First-principles data

Calculations on Sr3Mg4In2 [#12] with r2SCAN yield an absorption of a small sphere in water (400 to 700 nm) of 27 μm²/μm³ and an absorption of a small sphere in water (700 to 1350 nm) of 5.2 μm²/μm³.

Calculations on Hf3Pt12Ga [#123] with r2SCAN yield an absorption of a small sphere in water (400 to 700 nm) of 7.9 μm²/μm³ and an absorption of a small sphere in water (700 to 1350 nm) of 2.1 μm²/μm³.

Calculations on Nb4SnC2N [#187] with r2SCAN yield an absorption of a small sphere in water (400 to 700 nm) of 14 μm²/μm³ and an absorption of a small sphere in water (700 to 1350 nm) of 6.1 μm²/μm³.

With r2SCAN, we obtain for SrMg4Si2 [#136] an absorption of a small sphere in water (400 to 700 nm) of 13 μm²/μm³ and an absorption of a small sphere in water (700 to 1350 nm) of 4.5 μm²/μm³.